First-principles data

NbLiCl6 in R-3, substitutional dysprosium on the lithium site; r2SCAN+rVV10 with HSE06 band edges (remark: further charges may be stable; The perfect crystal gains by a distortion that a defect or a carrier set off in another calculation, so it is probably unstable at 0 K, and these numbers are for the undistorted form; 4f levels left out); (2+/+) charge transition level above the VBM: 2.46 eV; (2+/+) charge transition level below the CBM: 0.67 eV
CoSmH6 in R-3m; r2SCAN; electron effective mass: 0.67 m0
InNi4Y4 in C2/m; r2SCAN; elastic constant C11: 101 GPa; elastic constant C12: 80.1 GPa; elastic constant C13: 66.5 GPa; elastic constant C22: 105 GPa; elastic constant C23: 87.5 GPa; elastic constant C33: 96.4 GPa
GaVF3 in Pm-3m, -2% (001) biaxial strain; PBEsol+U; net magnetic moment μ: 0.00 μB/atom
ordered Ba0.5Ca0.5AuAg in P-3m1, at a pressure of 2 GPa; r2SCAN; frequency of the lowest Γ-point optical mode (negative values denote imaginary frequencies): 49.24 cm^-1
Nb2ZrZnO8 in P2, substitutional nitrogen on the oxygen site, 2e (0.28, 0.8, 0.81); r2SCAN with HSE06 band edges (remark: further charges may be stable); PL band width W(300 K) for electron capture by the 0 state: 0.68 eV
SnPtS in Pca2_1; HSE06 + SOC; thermoelectric power of the undoped crystal at 600 K with density-of-states scattering: -724 μV K⁻¹; thermoelectric power of the undoped crystal at 900 K with density-of-states scattering: -462 μV K⁻¹
Pd2PuSi2 in I4/mmm, (110) plane strained biaxially by +2.4%, remaining dimensions unchanged; LDA+SOC; electronic density of states near the Fermi level (within about 0.4 eV): 1.436 states/eV per atom; largest single-site spin moment (m_max): 4.498 μB; largest magnitude of the atomic orbital moment μL: 2.824 μB
Ti3Cu4 on an AlN(10-10) substrate; r2SCAN with HSE06 band edges (remark: this method failed its lab check); n-type Schottky barrier: 2.37 eV; p-type Schottky barrier: 3.24 eV
BeO2 in Pa-3, +2% (001) biaxial strain; r2SCAN; strain energy: 5.513 meV per atom; mean in-plane stress σ∥ (positive = tensile): 6.451 GPa
BaPdV2O8 in P-3; r2SCAN; abs(CQ) for V: 1.82 MHz; max. NQR freq. (V): 0.389 MHz
ordered Mg0.25Zn0.75S in P-43m, missing sulfur atom; r2SCAN with HSE06 band edges; PL band width W(300 K) for electron capture by the +1 state: 0.60 eV
Pd2NiO3 in P4_2/mmc; r2SCAN+U (remark: the magnetic order is undecided); maximum local moment m_max: 1.59 μB; μ0M: 0.10 T; abs(P(EF)): 53 %; energy advantage of parallel spin alignment over the best alternative arrangement: -17 meV per magnetic atom
ordered Mg0.25Cd0.25Zn0.5Se in I-42m, substitutional lithium on the cadmium site, defect formation energy minimized over growth conditions; r2SCAN+rVV10 with HSE06 band edges (remark: further charges may be stable); defect formation enthalpy with the Fermi energy at midgap: 0.18 eV
C13H14AgClN2O4S2 in P-1; r2SCAN+rVV10; Pugh's ductility index (B/G): 2.72; longitudinal acoustic velocity: 3.13 km/s; transverse sound velocity: 1.56 km/s; average elastic wave velocity vm: 1.75 km/s; TD: 238 K; glass limit of κ_lat: 0.73 W m⁻¹ K⁻¹
non-crystalline La20Al20O60 (at.%), nitrogen interstitial; HSE06 (remark: this method failed its lab check; a learned potential made the glass); SD of the (0/-3) level above EV over sites: 0.21 eV
EuAu2Cl8 in I422; r2SCAN+rVV10; chlorine electric field gradient (Vzz): 25.7 ×10²¹ V/m²; asymmetry parameter of the electric field gradient at Cl: 0.24
ScTaIr2Sb2 in Pmn21, electrons; HSE06 + SOC; peak thermoelectric power factor per relaxation time at 300 K for a thermopower magnitude of 100 μV/K or more: 3.3 ×10¹⁰ W/(m K² s)
LaKO2 in R-3m; HSE06; computed direct gap Eg^dir: 5.23 eV; bandgap calculated with spin–orbit coupling (SOC): 5.15 eV
BaCu2SiS4 in I222, electrons; r2SCAN + SOC; thermopower at 300 K for a doping level of 1e+18 cm⁻³: -397 μV K⁻¹; thermopower at 300 K for a doping level of 1e+19 cm⁻³: -207 μV K⁻¹; thermopower at 300 K for a doping level of 1e+20 cm⁻³: -70 μV K⁻¹; thermopower at 300 K for a doping level of 1e+21 cm⁻³: -31 μV K⁻¹
CsSO3F(001) slab in P2_1/c, outermost layer OF, subsurface 2 O; r2SCAN; shift of the outer O atoms toward the vacuum, relative to the slab midplane: -0.21 Å; shift of the outer F atoms toward the vacuum, relative to the slab midplane: -0.08 Å
HfFr2Se3 in Cmcm; r2SCAN+rVV10; closest Hf–Se contact distance: 2.47 Å; closest Fr–Se contact distance: 3.66 Å
MgSe in R3m, [1-100] axis strained uniaxially by +1%; PBEsol; frequency of the lowest Γ-point optical mode (negative values denote imaginary frequencies): 47.23 cm^-1; relative permittivity εr (electronic contribution, averaged over directions): 4.760; directionally averaged long-wavelength refractive index: 2.182; vs measured: unstrained MgSe (phase not stated): refractive index = 2.44 (at 589 nm); unstrained MgSe (rock-salt, Fm-3m): electronic permittivity = 5.95
ordered In0.6Ga0.2Al0.2P in Cm; PBEsol; cell volume per atom: 23.2 Å³ per atom